Computed values

RbNa2Cu3As2 in R-3m
functional: HSE06
calculated smallest direct gap: 1.21 eV
calculated band gap including spin-orbit coupling: 1.16 eV

MnCr3Te8 in R-3m
functional: r²SCAN+rVV10
volume magnetization μ0M: 0.39 T
spin polarization at EF: 27 %

Ba6Pt5O15 in R32, using the Ba6Ni5O15 cell parameters
functional: r2SCAN
average nearest-neighbour interatomic distance: 2.106 Å
mean distance d_avg of the 6 nearest atoms from the Pt site: 2.066 Å

Cs3Sb2 in C2/c
functional: r²SCAN+rVV10
calculated band gap including spin-orbit coupling: 0.00 eV

Ia-3 In2O3(100) on Pna21 MgSiN2(010)
functional: r²SCAN+rVV10
minimum interfacial distance: 1.67 Å

Na2Cs in P6_3/mmc
functional: PET-OMAD-S (machine-learned potential)
G_VRH: 2.26 GPa
Young's modulus E in the Hill approximation: 5.75 GPa
stiffness matrix element C11: 7.40 GPa
stiffness matrix element C12: 3.80 GPa
stiffness matrix element C13: 1.07 GPa
stiffness matrix element C33: 11.12 GPa

Cmcm ScGe2(010) on Fm-3m Rb2S(110)
functional: r²SCAN+rVV10
minimum interfacial distance: 2.32 Å
interface dipole potential step ΔV: 3.20 eV

Ba(AsF6)(BF4) in Pnma
functional: r2SCAN
magnitude of the B quadrupole coupling constant: 0.036 MHz
highest zero-field quadrupole resonance frequency of the B nuclei: 0.020 MHz
principal EFG component Vzz at the As site: -2.97 ×10²¹ V/m²
(Vxx − Vyy)/Vzz at the As site: 0.03
magnitude of the As quadrupole coupling constant: 22.3 MHz
highest zero-field quadrupole resonance frequency of the As nuclei: 11.2 MHz